Calculated properties

[Kwant, on bands from HSE06 with spin-orbit coupling] rhombohedral Rb3CuSe2 in R-3c: zero-bias tunnelling resistance-area product R_0A = 4.55 log₁₀ of Ω cm², tunneling current density at 0.3 V reverse bias = -2.6 log₁₀ of A/cm²